Simulation summary

Crystal & Space group & Method & Remark & Net moment [μB/formula unit] \\
\hline
Mn$_3$CuKSe$_4$ & Cmme & DFT (PBE) & - & 0.00 \\
CuCo$_3$Mg$_2$ & P6$_3$/mmc & DFT (PBE) & - & 3.9 \\
NiLaO$_6$I & P312 & mBEEF & other calculations of this phase find no net moment & 2.00 \\
FeCsCl$_3$F & Pmma & r²SCAN+U & - & 0.00 \\
ZnLaSi & Pmmm & r2SCAN meta-GGA & - & 0.17 \\
ScZrAsTe & P63mc & r2SCAN meta-GGA & - & 0.00 \\
beryllium silicon nitride (BeSiN$_2$) & P3m1 & DFT (PBE) & - & 0.00 \\
In2S3 & P-3m1 & r²SCAN+rVV10 & - & 0.00 \\
CoLiCl$_3$ & Cmc2$_1$ & rev-vdW-DF2 & another spin order may be lower & 3.0 \\
dicalcium ferrite (Ca$_2$Fe$_2$O$_5$) & Cmce & r²SCAN+U & - & 0.00 \\
PbCoSc$_2$ & P4/mmm & DFT-LDA & doubtful & 0.00 \\
W$_2$TaRbSe$_6$ & P$\bar{6}$2m & r²SCAN+rVV10 & - & 0.00 \\
MgAgPS$_4$ & Pna2$_1$ & r²SCAN+rVV10 & - & 0.00 \\
Ga$_{24}$Ge$_5$SiO$_{48}$ & P2/m & r²SCANh & - & 0.00 \\
AsP & Cmc2$_1$ & r²SCAN+D4 & - & 0.00 \\
NbThC$_2$ & Pnma & r²SCAN+rVV10 & - & 0.00 \\
Ga$_2$Ni$_5$Fe & I4/mmm & HSEsol & doubtful: it relaxed to a cell whose proportions differ from the given one's by over 8%; another spin order may be lower & 6.19 \\
InNiLa$_2$ & Cmcm & r2SCAN meta-GGA & the magnetic order is undecided & 0.71 \\
Sn$_2$OF$_5$ & C2/m & r2SCAN meta-GGA & - & 0.00 \\
Al$_8$Ti$_{28}$C$_{21}$ & P$\bar{3}$ & DFT-LDA & - & 0.00 \\
copper aluminum sulfide (CuAlS$_2$) & Pna2$_1$ & r2SCAN meta-GGA & - & 0.00 \\
Be$_2$I$_3$Br & P222$_1$ & r²SCAN+rVV10 & - & 0.00 \\
InLiGeO$_4$ & P4$_1$22 & HSE06 hybrid DFT & - & 0.00 \\
Ni$_2$RhCo$_3$Al$_2$ & Fmmm & r2SCAN meta-GGA & doubtful: the cell isn't fully relaxed; another spin order may be lower & 6.35 \\
SFMO & I4/m, no. 87 & r2SCAN meta-GGA & - & 4.0 \\
Mg2SiO4 & Fd-3m & r2SCAN meta-GGA & - & 0.00 \\
hexagonal Mn$_3$Ge & - & r²SCAN+rVV10 & - & 2.57 \\
Rb2Sr4PbBi2 & I4/mmm & r2SCAN meta-GGA & - & 0.00 \\
NbTiO$_4$ & I$\bar{4}$m2 & HSE06 hybrid DFT & - & 0.88 \\
scheelite-type sodium technetate(VII) & - & r2SCAN meta-GGA & - & 0.00 \\
Sn$_3$BaO$_4$ & P$\bar{3}$ & r2SCAN meta-GGA & - & 0.00 \\
HfO$_4$C & Pbca & r²SCAN+rVV10 & - & 0.00 \\